compound  space group  functional  result
CaF₂  Fm-3m  r2SCAN+rVV10  unit cell volume 159.0 Å³; number of formula units Z 4
Mg6CdZnS8  P4/mmm  MACE-MPA-0 (machine-learned potential)  volume of the conventional unit cell 289.8 Å³; number of formula units Z 1
CSi₂  I-4m2  MACE-MPA-0 (machine-learned potential)  unit cell volume 156.3 Å³; number of atoms in the cell 12
InGa₂AlSb₄  Amm2  PBEsol  unit cell volume (16 atoms) 482.7 Å³; volume per atom 30.17 Å³
AcZrNbO₆  P-31c  r2SCAN  unit-cell volume (18 atoms) 271.1 Å³
Y2ZrN3  P-3m1  PBEsol  volume of the unit cell (Z = 1) 79.76 Å³
Sn2SiGe3  P3m1  optPBE-vdW  unit cell volume (6 atoms) 165.2 Å³
HgS  Cmcm  rev-vdW-DF2  volume of the conventional unit cell (Z = 4) 178.4 Å³
Pt8Al  I4/mmm  r2SCAN  unit cell volume (18 atoms) 270.4 Å³
W  Im-3m  PBEsol  unit cell volume (2 atoms) 31.40 Å³
TiAu2Zn  P4/mmm  OFR2  unit cell volume (Z = 1) 63.72 Å³
InP  P63/mmc  SevenNet-l3i5 (machine-learned potential)  cell volume 86.90 Å³; number of formula units Z 2